Simulation summary

LaRhIrSnP (space group P4/nmm) by r2SCAN => absorption of a small sphere in water (400 to 700 nm) 15 μm²/μm³, absorption of a small sphere in water (700 to 1350 nm) 6.3 μm²/μm³
AgMn$_4$S$_8$ (space group F-43m) by r2SCAN => absorption of a small sphere in water (400 to 700 nm) 15 μm²/μm³, absorption of a small sphere in water (700 to 1350 nm) 6.1 μm²/μm³